Calculated properties

Al1 Fe2 S2 in No. 139, in the Fe$_{2}$TlS$_{2}$ lattice by PBEsol+DMFT -> maximum long-time d-shell magnetic moment in the paramagnetic phase 0.226 μB, largest instantaneous d-shell moment m$_{inst}$ 1.827 μB, mass enhancement m*/m 1.351
Fe5B2Si in I4/mcm, at 3 GPa by PBEsol+DMFT -> maximum long-time d-shell magnetic moment in the paramagnetic phase 0.884 μB, largest instantaneous d-shell moment m$_{inst}$ 1.912 μB, mass enhancement m*/m 2.193
Ir1 Ti3 in No. 225 by PBEsol+DMFT (remark: not the ground state) -> maximum long-time d-shell magnetic moment in the paramagnetic phase 0.719 μB, largest instantaneous d-shell moment m$_{inst}$ 1.793 μB, mass enhancement m*/m 1.440
Co3Mn2Pd2Ni in P-4m2 by PBEsol+DMFT -> maximum long-time d-shell magnetic moment in the paramagnetic phase 3.724 μB, largest instantaneous d-shell moment m$_{inst}$ 3.845 μB
Al1 Na2 Te4 Ti1 in No. 164, m/n superlattice, m = 2, n = 2 by PBEsol+DMFT -> maximum long-time d-shell magnetic moment in the paramagnetic phase 0.678 μB, largest instantaneous d-shell moment m$_{inst}$ 1.668 μB, mass enhancement m*/m 1.684
V2ReAl in P42/mmc by PBEsol+DMFT -> maximum long-time d-shell magnetic moment in the paramagnetic phase 0.139 μB, largest instantaneous d-shell moment m$_{inst}$ 1.868 μB, mass enhancement m*/m 1.214
Al1 Au3 Pd4 in No. 139, in the Pd$_{4}$Zn$_{3}$Al lattice by PBEsol+DMFT -> maximum long-time d-shell magnetic moment in the paramagnetic phase 0.015 μB, largest instantaneous d-shell moment m$_{inst}$ 0.651 μB, mass enhancement m*/m 1.015
Ni4 Pt1 in No. 87, uniaxial [110] strain of -1.5% by PBEsol+DMFT -> maximum long-time d-shell magnetic moment in the paramagnetic phase 0.330 μB, largest instantaneous d-shell moment m$_{inst}$ 1.051 μB, mass enhancement m*/m 2.060